{"formula": "cubic intermetallic HfPdCuIn", "sg": "F-43m", "xc": "DFT-PBEsol", "volume of the unit cell [Å³]": 264.5, "number of atoms in the cell": 16, "volume per atom [Å³]": 16.53}
{"formula": "Co2PtNi2", "sg": "C2/m", "xc": "DFT-r2SCAN", "volume of the unit cell [Å³]": 117.4, "number of formula units Z": 2}
{"formula": "MnFe2Co", "sg": "Imm2", "xc": "MEAM (force field)", "cell volume V [Å³]": 93.68, "number of formula units Z": 2}
{"formula": "tetragonal intermetallic Y3Au2Ga", "sg": "P4/mmm", "xc": "HSE12s+SOC", "unit cell volume (Z = 1) [Å³]": 138.9}
{"formula": "Fe2WO6", "sg": "I41/amd", "xc": "DFT-PBE", "volume of the unit cell (Z = 4) [Å³]": 907.9}
{"formula": "rhombohedral Na4CuPu3S8 (sodium copper plutonium sulfide)", "sg": "R-3m", "xc": "DFT-r2SCAN", "unit-cell volume (hexagonal axes) [Å³]": 1067, "number of atoms in the cell": 48}
{"formula": "tetragonal Y2W3O12 (yttrium tungsten oxide)", "sg": "I4_1/a", "xc": "DFT-r2SCAN", "cell volume [Å³]": 913.2, "number of atoms in the cell": 68}
{"formula": "monoclinic In4Se5S", "sg": "Cm", "xc": "DFT (LDA)", "cell volume [Å³]": 479.7, "number of formula units Z": 2, "volume per atom [Å³]": 23.98}
{"formula": "monoclinic intermetallic NiAu5In4", "sg": "C2/m", "xc": "PET-OMat-S (machine-learned potential)", "unit-cell volume [Å³]": 423.0, "number of atoms in the cell": 20}
{"formula": "MgCaTe2", "sg": "P4/mmm", "xc": "vdW-DF3-opt1", "volume of the conventional unit cell (4 atoms) [Å³]": 114.7}
{"formula": "orthorhombic In4P3As", "sg": "Amm2", "xc": "GFN1-xTB (tight binding)", "unit cell volume [Å³]": 430.7, "number of atoms in the cell": 16}
{"formula": "trigonal In2GaNAs2", "sg": "P3m1", "xc": "PET-OMAD-S (machine-learned potential)", "unit cell volume [Å³]": 133.6, "number of formula units Z": 1}